First-principles data

We ran DFT (PBEsol) on Hf3O8Ti (Cmmm, no. 65) and found that its volume of the unit cell is 245.0 Å³ and its number of atoms in the cell is 24. When Ti2Nb3Zn3 (Pmmm) is calculated with DFT (r2SCAN), the cell volume (8 atoms) is 129.0 Å³ and the volume per atom is 16.13 Å³. When B2 MgSc (Pm-3m, no. 221) is calculated with DFT (r2SCAN), the volume of the conventional unit cell (Z = 1) is 46.58 Å³. We ran DFT (r2SCAN) on MgGaO(BO3) (Pnma) and found that its conventional cell volume (28 atoms) is 262.6 Å³ and its volume per atom is 9.380 Å³.